Calculated properties

formula & symmetry & functional & total magnetic moment [μB per formula unit] \\
\hline
SrIrAs & P213 & r2SCAN+rVV10 & 0.00 \\